According to r2SCAN meta-GGA, Y2TeO6 (P321) has an E_ST (electron) of 1.01 eV, an electron polaron level below the CBM of 2.51 eV and a self-trapping energy E_ST of an electron polaron on a metal or metalloid atom of 1.01 eV. At the r2SCAN+rVV10 level, Li5SbO5 (C2/m) shows an E_ST (electron) of 0.10 eV, an electron polaron level below the CBM of 1.72 eV and a self-trapping energy E_ST of an electron polaron on a metal or metalloid atom of 0.10 eV.